Computed values

an optimally tuned hybrid (PBE-based, with a spin-orbit correction) run on CuAg2PS4 (space group I-4, tetragonal) finished: calculated E_g,dir − E_g,fund (OT hybrid functional) = 0.18 eV
r2SCAN run on CdAuCe (space group P-62m, hexagonal) finished: net magnetization = 0.19 T, spin polarization of the density of states at the Fermi level = 14 %
r2SCAN run on Mg14YLa (space group P-6m2, hexagonal) finished: absorptive part of the interband relative permittivity at 0.5 eV = 163, absorptive part of the interband relative permittivity at 0.75 eV = 75, absorptive part of the interband relative permittivity at 1 eV = 49, absorptive part of the interband relative permittivity at 1.25 eV = 36, absorptive part of the interband relative permittivity at 1.5 eV = 33, absorptive part of the interband relative permittivity at 2 eV = 15
r2SCAN + spin-orbit coupling run on Mg2Fr3F7 (space group I4/mmm, tetragonal) finished: r2SCAN-calculated gap including spin-orbit effects = 6.03 eV
r2SCAN run on GaAuAgMg (space group F-43m, cubic) finished: compression modulus = 95 GPa
HISS run on PbMgSeS (space group P1, triclinic) finished: cell volume per atom = 26 Å³ per atom
r2SCAN run on half-Heusler ZrNiGe (space group F-43m), (211) surface, no spin (remark: may be polar) finished: surface formation energy = 2.4 J m⁻²
r2SCAN run on Ti2CaTeO8 (space group C2/m, monoclinic) finished: average Ca Bader charge = 1.62 e, average Ti Bader charge = 2.32 e, average Te Bader charge = 3.53 e, average O Bader charge = -1.22 e
r2SCAN+rVV10 run on La6Sb2AsSe3 (space group C2/m) finished: PDOS(E_F) of lanthanum 5d orbitals per eV per atom of La = 0.59, PDOS(E_F) of lanthanum 4f orbitals per eV per atom of La = 0.11, PDOS(E_F) of antimony 5s orbitals per eV per atom of Sb = 0.002, PDOS(E_F) of antimony 5p orbitals per eV per atom of Sb = 0.092, PDOS(E_F) of arsenic 4s orbitals per eV per atom of As = 0.001, PDOS(E_F) of arsenic 4p orbitals per eV per atom of As = 0.061
r2SCAN+rVV10 run on C13H19NO (space group Cc, monoclinic) finished: electron effective mass perpendicular to the bc plane = 1.4 mₑ, m_e* along b = 2.1 mₑ, electron m* (∥ c) = 2.5 mₑ
HSE12s run on AuCuTlRbI4 (space group C2, monoclinic), +1% strain along [100], no Poisson relaxation finished: wavenumber of the lowest-lying optical phonon at the Brillouin zone centre (negative if imaginary) = 19.37 cm⁻¹
r2SCAN run on ordered Hg0.2Cd0.8S0.2Te0.8 (space group R3m, rhombohedral), (0001)-plane biaxial strain: +0.8% finished: calculated band gap = 0.3 eV
r2SCAN + spin-orbit coupling run on AlYC (space group Cmcm, orthorhombic) (remark: The undoped crystal's own electrons and holes change the coefficient by 10 μV/K or more up to 10²¹ per cm³ at 300 K, up to 10²¹ at 600 K and up to 10²¹ at 900 K, and the second set's often at heavier doping and lower temperature too. Those values, of which some even have their sign reversed, hang on the overlap, and on giving electrons and holes the same relaxation time. r2SCAN can close a real gap. HSE06 gives these bands no gap) finished: electrical conductivity per relaxation time σ/τ of the undoped material at 300 K = 160 ×10¹⁸ per Ω m s, electrical conductivity per relaxation time σ/τ of the undoped material at 600 K = 150 ×10¹⁸ per Ω m s, electrical conductivity per relaxation time σ/τ of the undoped material at 900 K = 150 ×10¹⁸ per Ω m s
PBEsol run on Li3NbTe4 (space group P-43m) finished: wavenumber of the lowest-lying optical phonon at the Brillouin zone centre (negative if imaginary) = 25.32 cm⁻¹, direction-averaged optical dielectric constant = 4.607, n_avg (long-wavelength limit, mean over directions) = 2.147, Δn (n_e − n_o) = 0.000
r2SCAN run on Pt2FeV (space group Pmmn, orthorhombic) finished: formation energy = -0.6 eV/atom
r2SCAN+rVV10 run on P63/mmc TiSe(10-10) on Fm-3m Cu(111), fit 2 finished: work of separation W_sep = 1.48 J m⁻², minimum interfacial distance = 2.30 Å, contact potential across the interface = -0.977 eV
r2SCAN run on AlBa2 (space group I4/mmm, tetragonal) finished: density of states within about 0.2 eV of the Fermi energy = 0.736 states/eV per atom, average v_F = 4.795 10⁵ m/s
r2SCAN run on AlCo2Zr2 (space group Immm, orthorhombic) finished: C44 = 24.1 GPa, C55 = 51.9 GPa, C66 = 66.3 GPa
r2SCAN run on Pd9Sn2Sb (space group P4/mmm), 119Sn Mössbauer spectrum finished: Sn Mössbauer isomer shift with respect to CaSnO3 or SnO2 = 1.69 mm/s
r2SCAN run on Mo5B2As (space group I4/mcm, tetragonal) finished: absolute value of eQV_zz/h at the arsenic nucleus = 54.6 MHz, highest nuclear quadrupole resonance frequency of arsenic = 27.3 MHz
r2SCAN run on Zn3Pt12Pd (space group P4/mmm, tetragonal) finished: ω_p = 4.80 eV, rms Fermi velocity ⟨v_F²⟩^(1/2) = 4.03 ×10⁵ m/s, λ × ρ_0 = 9.53 ×10⁻¹⁶ Ω m², minimum plasma frequency = 4.61 eV, maximum plasma energy ħω_p = 4.90 eV, resistivity–mean free path product along the best axis = 9.00 ×10⁻¹⁶ Ω m²
r2SCAN with HSE06 band edges run on La2Si2O7 (space group C2/m, monoclinic), interstitial H atom finished: ε(+1/-1) − E_v = 4.00 eV, E_c − ε(+1/-1) = 2.22 eV
r2SCAN+rVV10 run on Ba2CrTiSe6 (space group P-3m1) finished: maximum spin moment within an atomic sphere = 2.72 Bohr magnetons
r2SCAN run on AlCo6Ge (space group P4/mmm, tetragonal) finished: density of electronic states at ε_F = 0.39 per eV per atom
PBEsol run on PdCoSi4 (space group R-3m, rhombohedral), constrained to the RuPdSi4 lattice finished: density of states within about 0.2 eV of the Fermi energy = 0.217 states/eV per atom
r2SCAN+U run on UTl2F6 (space group Immm, orthorhombic) finished: 5f orbital population per U atom (occupied states) = 2.6, DOS-weighted average of E − E_VBM over occupied U 5f states = -1.18 eV, 2p orbital population per F atom (occupied states) = 5.5, DOS-weighted average of E − E_VBM over occupied F 2p states = -4.72 eV
PBEsol run on Ta2SrKO6 (space group P4/mmm, tetragonal) finished: shear modulus = 112 GPa
DD-RSH-CAM run on ordered Mg0.5Cd0.5Te0.25Se0.75 (space group C2, monoclinic), Mg-site Li (remark: further charges may be stable) finished: ε(+1/0) − E_v = 0.20 eV, E_c − ε(+1/0) = 2.82 eV, ε(0/-1) − E_v = 0.73 eV, E_c − ε(0/-1) = 2.28 eV
SevenNet-l3i5 (machine-learned potential) run on Mg2RbBO3Br2 (space group R32, rhombohedral) finished: wavenumber of the lowest-lying optical phonon at the Brillouin zone centre (negative if imaginary) = 33.83 cm⁻¹
r2SCAN+rVV10 run on Zn3O2Se (space group P-62m, hexagonal) finished: cell volume per atom = 16 Å³ per atom
r2SCAN run on hexagonal GaInO3 (space group P63/mmc, hexagonal) finished: mean on-site interatomic force constant (IFC) for In = 262 N/m, mean on-site interatomic force constant (IFC) for Ga = 299 N/m, mean on-site interatomic force constant (IFC) for O = 215 N/m
r2SCAN run on Fe2Ag2Sr3O5Se2 (space group I4/mmm, tetragonal) finished: pressure coefficient of the band gap dE_g/dP = 51.2 meV/GPa, calculated volume deformation potential of the band gap a_V = -4.55 eV, calculated logarithmic volume derivative of the minimum direct bandgap = -4.65 eV, volume scaling exponent of the magnetic moment = 0.09, B = 88.9 GPa